PET-OMat-S (machine-learned potential) predicts that ordered Mg0.2Cd0.2Zn0.6Te [R3m, no. 160] has a unit-cell volume (hexagonal axes, 30 atoms) of 956.1 Å³ and a volume per atom of 31.87 Å³.
PET-OMat-S (machine-learned potential) predicts that alpha-TiAu has a unit-cell volume (Z = 2) of 68.50 Å³.
PET-OMat-S (machine-learned potential) gives Ba2Pd4As3Sb [P-4m2, no. 115] a unit-cell volume of 224.8 Å³, a number of formula units Z of 1 and a volume per atom of 22.48 Å³.
r2SCAN+U gives BeCo2O4 [Pnma] a unit-cell volume of 227.4 Å³, a number of atoms in the cell of 28 and a volume per atom of 8.120 Å³.
DFT (r2SCAN) gives Hf4C2BiAs [P-6m2, no. 187] a unit-cell volume (Z = 1) of 135.8 Å³ and a volume per atom of 16.98 Å³.
SevenNet-l3i5 (machine-learned potential) gives cotunnite (lead chloride) [Pnma, no. 62] (remark: doubtful: it relaxed to a cell whose proportions differ from the given one's by over 8%) a unit-cell volume of 367.5 Å³ and a number of atoms in the cell of 12.
DFT (r2SCAN) gives Mg2Cd3S5 [I-4m2] a unit-cell volume (20 atoms) of 485.1 Å³.
DFT (r2SCAN) gives Co2GeO4 [Fd-3m] a unit-cell volume (56 atoms) of 574.6 Å³.
DFT (r2SCAN) gives NaB2F7 [C2, no. 5] a unit-cell volume (20 atoms) of 274.0 Å³ and a volume per atom of 13.70 Å³.
r2SCAN+D4 gives AgCNO [Cmcm, no. 63] a unit-cell volume of 236.6 Å³, a number of atoms in the cell of 16 and a volume per atom of 14.79 Å³.
DFT (r2SCAN) predicts that ThSi2-type BaGe2 [I41/amd] has a unit-cell volume (12 atoms) of 341.4 Å³.
rev-vdW-DF2 gives Ag2Al2Se2TeS [P1, no. 1] a unit-cell volume of 201.7 Å³, a number of formula units Z of 1 and a volume per atom of 25.21 Å³.
DFT (r2SCAN) predicts that In5P4Sb [R3m] has a unit-cell volume (hexagonal axes, 30 atoms) of 825.4 Å³ and a volume per atom of 27.51 Å³.
r2SCAN+rVV10 predicts that K3Y3TiSe8 [R-3m, no. 166] has a unit-cell volume (hexagonal axes) of 1313 Å³ and a number of formula units Z of 3.
DFT (PBE) gives CrFeB8 [P2/m, no. 10] a unit-cell volume of 73.03 Å³ and a number of atoms in the cell of 10.
rev-vdW-DF2 predicts that Ge2BiGaTe5 [P3m1, no. 156] has a unit-cell volume (9 atoms) of 261.9 Å³.
DFT (r2SCAN) gives ordered ZnGe0.5Si0.5P2 [I-4, no. 82] a unit-cell volume (16 atoms) of 310.4 Å³ and a volume per atom of 19.40 Å³.
PET-OMat-S (machine-learned potential) predicts that Hg2ZnS3 [Cmc21] has a unit-cell volume (Z = 4) of 587.4 Å³ and a volume per atom of 24.47 Å³.
DFT (r2SCAN) predicts that Na2Nb3O6 [P-62m, no. 189] has a unit-cell volume (11 atoms) of 132.4 Å³.
DFT (r2SCAN) gives Cs2Ag2HfSe4 [C222, no. 21] a unit-cell volume of 579.9 Å³, a number of formula units Z of 2 and a volume per atom of 32.22 Å³.
N12 predicts that V5Cr [Cmmm, no. 65] has a unit-cell volume (Z = 2) of 151.6 Å³.
DFT (PBEsol) predicts that Lu6Al2O [Fm-3m] has a unit-cell volume of 769.8 Å³ and a number of formula units Z of 4.
DFT (PBEsol) gives AgIn3 [P-6m2, no. 187] a unit-cell volume (4 atoms) of 90.82 Å³ and a volume per atom of 22.70 Å³.
DFT (PBEsol) gives CoAuSi2As2 [R3m, no. 160] a unit-cell volume (hexagonal axes) of 297.6 Å³ and a number of formula units Z of 3.
PET-MAD-S 1.6 (machine-learned potential) predicts that Pb2SiGe3 [P3m1, no. 156] has a unit-cell volume of 170.5 Å³, a number of formula units Z of 1 and a volume per atom of 28.41 Å³.
DFT (r2SCAN) predicts that CuAgSb2S4 [Pmn2_1, no. 31] has a unit-cell volume of 357.7 Å³ and a number of formula units Z of 2.
DFT (r2SCAN) gives La10Si8O3 [P6/mmm, no. 191] a unit-cell volume (21 atoms) of 488.7 Å³.
r2SCAN+rVV10 predicts that GdHI2 [P6_3/mmc, no. 194] has a unit-cell volume of 216.2 Å³, a number of atoms in the cell of 8 and a volume per atom of 27.03 Å³.
r2SCAN+U predicts that CaTiF5 [C2/c] has a unit-cell volume of 418.9 Å³ and a number of formula units Z of 4.
r2SCAN+rVV10 gives Bi8Te7 [P-3m1, no. 164] a unit-cell volume of 1571 Å³, a number of formula units Z of 3 and a volume per atom of 34.91 Å³.
DFT (PBEsol) gives YGa2AlP4 [Pm, no. 6] a unit-cell volume (8 atoms) of 180.9 Å³.
HSE06+D3 predicts that ZrSeS2 [P2_1/m, no. 11] has a unit-cell volume (8 atoms) of 168.0 Å³.